DFT results

We ran r²SCAN on Ti6Ga2N (I4/mmm) and found that its E_above_hull is 62 meV per atom, its cohesive energy is 5.03 eV per atom, its density of states at the Fermi energy is 0.65 per eV per atom, its unrenormalized Sommerfeld coefficient γ0 is 13.86 mJ/(mol K²) and its density ρ is 5.49 g cm⁻³.
When monoclinic Au5RhZr6 (C2/m) is calculated with r²SCAN, the E_above_hull is 77 meV per atom, the cohesive energy is 5.29 eV per atom, the density of states at the Fermi energy is 0.59 per eV per atom, the unrenormalized Sommerfeld coefficient γ0 is 16.7 mJ/(mol K²), the density ρ is 11.68 g cm⁻³ and the SOC-corrected formation energy is -0.602 eV per atom.